First-principles data

When a (0001)-oriented surface of AuFe₆Mn₂N₉ [R-3m] (slab: large) is calculated with r2SCAN, the r2SCAN E<sub>ad</sub>(COOH) is -1.52 eV, the r2SCAN E<sub>ad</sub>(HCOO) is -1.74 eV and the E<sub>ads</sub>(COOH) − E<sub>ads</sub>(HCOO) (r2SCAN) is 0.22 eV.